Calculated properties

compound  space group  functional  result
Ba2PdGe  R3m  PET-OMat-S (machine-learned potential)  cell volume V (hexagonal axes) 488.4 Å³; number of formula units Z 3; volume per atom 40.70 Å³
rhombohedral SrCd₂UO₆  #146  DFT-r2SCAN  cell volume V (hexagonal axes) 452.7 Å³; number of atoms in the cell 30
K2ZnGeSe4  P4/nbm  DFT-HSE06  cell volume V (Z = 2) 431.4 Å³
cubic Ba₄In₁₀Sn₁₃  #217  DFT-r2SCAN  cell volume V 1787 Å³; number of formula units Z 2
Cu2AlGaSe2Te2  C2  DFT-PBEsol  cell volume V (16 atoms) 386.2 Å³
trigonal Pb₄Cu₂SeTe₅  #156  DFT-PBEsol  cell volume V 326.9 Å³; number of formula units Z 1
tetragonal TiRuIrAl  #99  PET-OMat-S (machine-learned potential)  cell volume V (4 atoms) 56.88 Å³
orthorhombic Ca₂Co₇P₄  #31  DFT-PBE  cell volume V (Z = 2) 339.6 Å³
monoclinic LiLa₃Ge₃  #12  DFT-r2SCAN  cell volume V (Z = 4) 711.8 Å³
B2O3  Cmc21  DFT-r2SCAN  cell volume V (Z = 8) 297.2 Å³
trigonal Sr₃ZrTi₂O₉  #164  SevenNet-0 (machine-learned potential)  cell volume V 196.0 Å³; number of atoms in the cell 15; volume per atom 13.06 Å³
V5Ni  P-1  DFT-HSE06  cell volume V (Z = 1) 75.34 Å³; volume per atom 12.56 Å³